Computed values

When C1b MnAuSn (double counting: following, bands: r2scan, kelvin: 600, wavelength: 5000) is calculated with r2SCAN+DMFT at 600 K, paramagnetic, from the conductivity under 0.5 eV, the DMFT plasma frequency from the optical conductivity below 0.5 eV is 5.30 eV.
When MnPd2 (Pnma) (double counting: fixed, kelvin: 600, wavelength: 300) is calculated with r2SCAN+DMFT at 600 K with a fixed double counting, paramagnetic, from the conductivity under 0.5 eV, the DMFT plasma frequency from the optical conductivity below 0.5 eV is 4.23 eV.